Simulation summary

At the r2SCAN+U+rVV10 shifted to the HSE06 gap level, cubic Cs2InVBr6 in Fm-3m shows a direct absorption coefficient at 589 nm of 0.078 per μm and an ideal solar cell efficiency for a 0.5 μm thick absorber with direct absorption only of 11.5 %.